Computed values

- Pb2CoNpO8 (space group No. 65): r2SCAN E above hull 117 meV/atom, E_coh 4.78 eV atom⁻¹, ρ_calc 8.66 g/cc, SOC-corrected formation energy -1.640 eV atom⁻¹
- Cs2K3NpS6 (space group No. 12): r2SCAN+rVV10 E above hull 161 meV/atom, E_coh 3.60 eV atom⁻¹, ρ_calc 3.55 g/cc, SOC-corrected formation energy -1.319 eV atom⁻¹
- RbAgNpTe3 (space group No. 63): r2SCAN+rVV10 E above hull 1 meV/atom, E_coh 3.74 eV atom⁻¹, ρ_calc 6.68 g/cc, SOC-corrected formation energy -0.994 eV atom⁻¹
- AcBiOSe2 (space group No. 129): r2SCAN+rVV10 E above hull 0.0 meV/atom, E_coh 4.86 eV atom⁻¹, ρ_calc 7.79 g/cc, SOC-corrected formation energy -1.883 eV atom⁻¹
- Fe2PuI8 (space group No. 12): r2SCAN+U+rVV10 E above hull 68 meV/atom, ρ_calc 5.20 g/cc, SOC-corrected formation energy -0.669 eV atom⁻¹
- Pb2MnF11 (space group No. 72): r2SCAN E above hull 165 meV/atom, E_coh 3.49 eV atom⁻¹, ρ_calc 5.55 g/cc, SOC-corrected formation energy -2.124 eV atom⁻¹
- C6H4F2 (space group No. 14): r2SCAN+rVV10 E above hull 263 meV/atom, E_coh 5.13 eV atom⁻¹, ρ_calc 1.61 g/cc
- CsK2Sb (space group No. 225): r2SCAN+rVV10 E above hull 0.0 meV/atom, E_coh 1.95 eV atom⁻¹, ρ_calc 3.54 g/cc, SOC-corrected formation energy -0.596 eV atom⁻¹